First-principles data

Within r2SCAN+rVV10, Ba2MnP2 [Ibam] is found to have an energy above hull of 2 meV/atom, a cohesive energy of 4.16 eV/atom and a density of 4.59 g/cm³. Within r2SCAN+rVV10, K2Cu2NpTe4 [C2/m] is found to have an electron density of states mass of 5.4 m_e, an effective density of conduction states at 300 K of 3.1e+20 per cm³, a distance to the next conduction band of its spin of 0.02 eV, a hole mass of 0.92 m_e, a hole density of states mass of 3.2 m_e and an effective density of valence states at 300 K of 1.4e+20 per cm³.